Simulation summary

Compound & Space group & Functional & Result \\
\hline
cotunnite-type barium fluoride & - & PET-OMAD-S (machine-learned potential) & unit cell volume (12 atoms) 211.0 Å³ \\
Ba2Pb4PdPt & #38 & PBEsol & unit cell volume 444.1 Å³; number of formula units Z 2 \\
CoNiCuGa2 & P3m1 & AM05 & unit cell volume 64.65 Å³; number of atoms in the cell 5; volume per atom 12.93 Å³ \\
MnP-type WP & Pnma & PBE & unit cell volume (Z = 4) 117.0 Å³ \\
O2SSrZr & #123 & r2SCAN+D3(BJ) & unit cell volume (5 atoms) 88.16 Å³ \\
Ca3YIn4 & P4/mmm & r2SCAN & unit cell volume 222.5 Å³; number of atoms in the cell 8; volume per atom 27.81 Å³ \\
Ag2CdGeO4 & #82 & PBEsol & unit cell volume 236.9 Å³; number of atoms in the cell 16 \\
GeO8SnTi2 & #47 & PBEsol & unit cell volume 127.2 Å³; number of formula units Z 1; volume per atom 10.60 Å³ \\
Cl2F4Pb3 & #139 & LDA & unit cell volume (18 atoms) 326.0 Å³ \\
I-Cu2WS4 & I-42m & r2SCAN+rVV10 & unit cell volume (14 atoms) 294.3 Å³ \\
AlCOSc & #186 & PBEsol & unit cell volume 91.86 Å³; number of formula units Z 2; volume per atom 11.48 Å³ \\
AsSSc & #62 & r2SCAN & unit cell volume 237.0 Å³; number of formula units Z 4 \\
Ag2LiSe4Ta & #82 & SOGGA & unit cell volume 397.0 Å³; number of formula units Z 2 \\
OsSbTe & P21/c & r2SCAN+rVV10 & unit cell volume (Z = 4) 266.9 Å³; volume per atom 22.24 Å³ \\
Ca2AlBiO6 & R3 & MS-PBEl & unit cell volume (hexagonal axes, 30 atoms) 397.4 Å³; volume per atom 13.25 Å³ \\
C2PTa4Zn & #187 & LAK & unit cell volume 114.3 Å³; number of atoms in the cell 8 \\